Calculated properties

1. AlLiTe<sub>2</sub>(110) surface (I-42d), 11.2 Å thick layer: HSE calculated E<sub>g</sub>^dir 2.964 eV